DFT results

Crystal & Space group & Method & Result \\
\hline
Mn2PO4Cl & Pna21, no. 33 & r2SCAN+U and HSE06 & effective e_33 along the optimum direction 0.39 C/m2; maximum longitudinal piezoelectric strain coefficient 6.2 pC/N; largest piezoelectric shear constant d 13.3 pC/N; magnitude of the hydrostatic piezoelectric coefficient d_h 1.5 pC/N; effective g_33 along the optimum direction 76.1 mV m/N; (k_t²)_max 1.7 % \\
ordered Ba0.5Sr0.5As & P-62m, no. 189 & r2SCAN+rVV10 and r2SCAN & effective e_33 along the optimum direction 0.03 C/m2; maximum longitudinal piezoelectric strain coefficient 0.7 pC/N; largest piezoelectric shear constant d 1.4 pC/N; magnitude of the hydrostatic piezoelectric coefficient d_h 0.0 pC/N; effective g_33 along the optimum direction 7.8 mV m/N; (k_t²)_max 0.0 % \\
AgYSe2 & P212121, no. 19 & r2SCAN meta-GGA & effective e_33 along the optimum direction 0.04 C/m2; maximum longitudinal piezoelectric strain coefficient 1.0 pC/N; largest piezoelectric shear constant d 5.1 pC/N; magnitude of the hydrostatic piezoelectric coefficient d_h 0.0 pC/N; effective g_33 along the optimum direction 6.9 mV m/N; (k_t²)_max 0.0 % \\
GaInSiF6 & P3m1, no. 156 & r2SCAN meta-GGA & effective e_33 along the optimum direction 0.67 C/m2; maximum longitudinal piezoelectric strain coefficient 29.6 pC/N; largest piezoelectric shear constant d 62.6 pC/N; magnitude of the hydrostatic piezoelectric coefficient d_h 47.4 pC/N; effective g_33 along the optimum direction 89.7 mV m/N; k²_max (thickness-shear mode) 2.2 % \\
ZnCa2P2 & Cmc21, no. 36 & r2SCAN meta-GGA & effective e_33 along the optimum direction 0.84 C/m2; maximum longitudinal piezoelectric strain coefficient 17.9 pC/N; largest piezoelectric shear constant d 26.6 pC/N; magnitude of the hydrostatic piezoelectric coefficient d_h 4.0 pC/N; effective g_33 along the optimum direction 108 mV m/N; (k_t²)_max 6.0 % \\
Na2ZnGe2S6 & Cc & r2SCAN meta-GGA & effective e_33 along the optimum direction 0.46 C/m2; effective g_33 along the optimum direction 256 mV m/N; max. e31,f (clamped film) 0.42 C/m2 \\
BaP10 & Cmc21, no. 36 & r2SCAN meta-GGA & effective e_33 along the optimum direction 0.26 C/m2; maximum longitudinal piezoelectric strain coefficient 7.0 pC/N; largest piezoelectric shear constant d 12.0 pC/N; magnitude of the hydrostatic piezoelectric coefficient d_h 6.4 pC/N; effective g_33 along the optimum direction 68.8 mV m/N; (k_t²)_max 1.5 % \\
Ag2GeO3 & P212121, no. 19 & r2SCAN meta-GGA & effective e_33 along the optimum direction 0.06 C/m2; maximum longitudinal piezoelectric strain coefficient 1.1 pC/N; largest piezoelectric shear constant d 10.1 pC/N; magnitude of the hydrostatic piezoelectric coefficient d_h 0.0 pC/N; effective g_33 along the optimum direction 12.8 mV m/N; (k_t²)_max 0.0 % \\
Ba4CaCu2O9C & Amm2, no. 38 & r2SCAN meta-GGA & effective e_33 along the optimum direction 0.17 C/m2; maximum longitudinal piezoelectric strain coefficient 0.8 pC/N; largest piezoelectric shear constant d 0.2 pC/N; magnitude of the hydrostatic piezoelectric coefficient d_h 2.0 pC/N; effective g_33 along the optimum direction 5.6 mV m/N; (k_t²)_max 0.1 % \\
ordered CdTe0.5Se0.5 & P3m1, no. 156 & r2SCAN+rVV10 and r2SCAN & effective e_33 along the optimum direction 0.24 C/m2; maximum longitudinal piezoelectric strain coefficient 6.8 pC/N; largest piezoelectric shear constant d 12.5 pC/N; magnitude of the hydrostatic piezoelectric coefficient d_h 0.0 pC/N; effective g_33 along the optimum direction 74.1 mV m/N; (k_t²)_max 0.8 % \\
Zr3Gd4O12 & P1, no. 1 & r2SCAN and HSE06 & effective e_33 along the optimum direction 1.20 C/m2; maximum longitudinal piezoelectric strain coefficient 7.7 pC/N; largest piezoelectric shear constant d 9.6 pC/N; magnitude of the hydrostatic piezoelectric coefficient d_h 4.3 pC/N; effective g_33 along the optimum direction 35.5 mV m/N; (k_t²)_max 2.8 % \\
Ge4Te3Se & R3m & r2SCAN+rVV10 and r2SCAN & effective e_33 along the optimum direction 2.73 C/m2; maximum longitudinal piezoelectric strain coefficient 87.6 pC/N; largest piezoelectric shear constant d 171 pC/N; magnitude of the hydrostatic piezoelectric coefficient d_h 37.0 pC/N; effective g_33 along the optimum direction 129 mV m/N; (k_t²)_max 19.5 % \\